Calculated properties

cubic Mg3CdF8 (Pm-3m, no. 221) / PBE+D3 / cell volume V (12 atoms) 135.7 Å³
tetragonal TbZrSb (I4/mmm, no. 139) / r²SCAN+rVV10 / cell volume V (12 atoms) 301.6 Å³
trigonal HfRh2P2 (P-3m1, no. 164) / PBEsol / cell volume V (Z = 1) 76.30 Å³
C15 HfZn2 (Fd-3m, no. 227) / PBEsol / cell volume V 378.4 Å³ / number of atoms in the cell 24
tetragonal Y2CrAlO6 (P4/mmm, no. 123) / HSE06 (remark: not the ground state) / cell volume V 103.9 Å³ / number of atoms in the cell 10
rhombohedral CaZn4S4Se (R3m, no. 160) / r2SCAN / cell volume V (hexagonal axes, 30 atoms) 664.4 Å³ / volume per atom 22.15 Å³
CuRuO3 (C2) / r2SCAN / cell volume V (20 atoms) 208.2 Å³ / volume per atom 10.41 Å³
rhombohedral WV6N7 (R-3, no. 148) / PBEsol / cell volume V (hexagonal axes, 42 atoms) 365.0 Å³ / volume per atom 8.691 Å³
C6H8N2O2 (P21/c) / rVV10 / cell volume V 305.3 Å³ / number of atoms in the cell 36
monoclinic LiNi2P3O10 (P21/m, no. 11) / r²SCAN+U / cell volume V (32 atoms) 339.2 Å³
rhombohedral Fe3Ga2 (R-3m, no. 166) / r2SCAN / cell volume V (hexagonal axes, Z = 6) 411.0 Å³
cubic LaPt3 (Pm-3m, no. 221) / r2SCAN / cell volume V 74.80 Å³ / number of formula units Z 1
monoclinic SrAs2 (P21/m, no. 11) / PET-OMat-S (machine-learned potential) / cell volume V 158.1 Å³ / number of atoms in the cell 6
Ti8MgPdZn2 (I4/mmm) / r2SCAN / cell volume V (Z = 2) 397.3 Å³
monoclinic BeSiAsP (Cc, no. 9) / r²SCAN+rVV10 / cell volume V (16 atoms) 282.4 Å³
SrCaAuBi (F-43m) / LDA / cell volume V (16 atoms) 432.6 Å³
Al (Fm-3m) / PET-OMAD-S (machine-learned potential) / cell volume V 64.72 Å³ / number of atoms in the cell 4 / volume per atom 16.18 Å³
InGa3TeSe2S (Pm) / r²SCAN+D3(BJ) / cell volume V 214.8 Å³ / number of atoms in the cell 8
YAl3Hf2N4 (Cm) / rVV10 / cell volume V (20 atoms) 267.5 Å³
Nb3Co2Ga3 (P-62m) / PBEsol / cell volume V 118.1 Å³ / number of atoms in the cell 8
trigonal NaMgCuF6 (P312, no. 149) / SevenNet-l3i5 (machine-learned potential) / cell volume V 115.1 Å³ / number of formula units Z 1 / volume per atom 12.79 Å³
tetragonal BiScNbO6 (P42nm, no. 102) / r2SCAN / cell volume V 232.2 Å³ / number of atoms in the cell 18
triclinic Cd6S5Se (P1, no. 1) / BLYP+D3 / cell volume V (Z = 1) 314.8 Å³
monoclinic PbSn (P2/c, no. 13) / PBE / cell volume V 123.3 Å³ / number of formula units Z 2